{"formula": "Ge2La2Te", "sg": "I4/mmm, no. 139", "xc": "PBE", "unit cell volume (10 atoms) [Å³]": 281.4}
{"formula": "LaNi2Pt", "sg": "R-3m", "xc": "r2SCAN", "volume of the conventional unit cell (hexagonal axes) [Å³]": 598.0, "number of formula units Z": 9}
{"formula": "AlIrRhTa", "sg": "R3m, no. 160", "xc": "PBEsol", "volume of the unit cell (hexagonal axes) [Å³]": 178.4, "number of formula units Z": 3}
{"formula": "indium(II) telluride (InTe)", "sg": "I4/mcm, no. 140", "xc": "PBEsol", "cell volume V [Å³]": 483.5, "number of formula units Z": 8}
{"formula": "caesium dihydrogen arsenate (CsH2AsO4)", "sg": "P2_1/m, no. 11", "xc": "PBE", "cell volume [Å³]": 268.9, "number of atoms in the cell": 16}
{"formula": "tin(IV) oxide (SnO2)", "sg": "P3_221, no. 154", "xc": "LDA", "conventional cell volume (9 atoms) [Å³]": 132.5}
{"formula": "BaSrCeZrO6", "sg": "P-1", "xc": "r2SCAN", "cell volume (20 atoms) [Å³]": 309.8}
{"formula": "Cu2Ge(PO4)2(OH)2·4H2O", "sg": "P2_1/c, no. 14", "xc": "r2SCAN+U", "conventional cell volume [Å³]": 532.4, "number of atoms in the cell": 58, "volume per atom [Å³]": 9.180}
{"formula": "RbSrBiO3", "sg": "P63", "xc": "r2SCAN", "volume of the unit cell [Å³]": 243.2, "number of atoms in the cell": 12}
{"formula": "CoFe8", "sg": "I4/mmm, no. 139", "xc": "r2SCAN", "unit cell volume (Z = 2) [Å³]": 208.8}
{"formula": "Ba2NbO4", "sg": "I4/mmm, no. 139", "xc": "r2SCAN", "conventional cell volume (Z = 2) [Å³]": 225.3}
{"formula": "CuPdSn", "sg": "I4/mmm", "xc": "MACE-MPA-0 (machine-learned potential)", "unit cell volume [Å³]": 206.4, "number of formula units Z": 4}
{"formula": "AsLi9Sb2", "sg": "Cmcm, no. 63", "xc": "MACE-MPA-0 (machine-learned potential)", "unit cell volume (48 atoms) [Å³]": 890.7, "volume per atom [Å³]": 18.56}
{"formula": "AsSe2", "sg": "R-3m, no. 166", "xc": "r2SCAN+D3(BJ)", "unit-cell volume (hexagonal axes) [Å³]": 415.6, "number of formula units Z": 6}
{"formula": "LaTe6Y5", "sg": "C2/m, no. 12", "xc": "r2SCAN+rVV10", "cell volume V [Å³]": 712.3, "number of atoms in the cell": 24}
{"formula": "Al2GaInO6", "sg": "R3, no. 146", "xc": "PBEsol", "unit cell volume (hexagonal axes, 30 atoms) [Å³]": 294.2}
{"formula": "cesium manganese triiodide (CsMnI3)", "sg": "P6_3/mmc, no. 194", "xc": "r2SCAN+U+rVV10", "volume of the conventional unit cell [Å³]": 396.6, "number of atoms in the cell": 10}
{"formula": "Mg2O8Sn3", "sg": "C2/m, no. 12", "xc": "SevenNet-l3i5 (machine-learned potential)", "cell volume V [Å³]": 336.3, "number of atoms in the cell": 26}
{"formula": "Al4GaN8Sc3", "sg": "R-3m, no. 166", "xc": "PET-OMat-S (machine-learned potential)", "volume of the unit cell (hexagonal axes) [Å³]": 469.5, "number of formula units Z": 3}
{"formula": "Cr2SrTe4", "sg": "Imma, no. 74", "xc": "r2SCAN+rVV10", "unit cell volume (Z = 4) [Å³]": 828.2}
{"formula": "Ge2HfO8Zr", "sg": "I-4m2, no. 119", "xc": "MACE-MPA-0 (machine-learned potential)", "cell volume [Å³]": 288.9, "number of atoms in the cell": 24}
{"formula": "AuNTi3", "sg": "Cmcm, no. 63", "xc": "PBEsol", "unit cell volume (Z = 4) [Å³]": 276.2, "volume per atom [Å³]": 13.81}
{"formula": "Ru4Si3", "sg": "Pnma, no. 62", "xc": "r2SCAN", "unit cell volume [Å³]": 355.3, "number of atoms in the cell": 28}
{"formula": "SrNiGa3", "sg": "I4mm", "xc": "r2SCAN", "conventional cell volume [Å³]": 191.5, "number of formula units Z": 2, "volume per atom [Å³]": 19.15}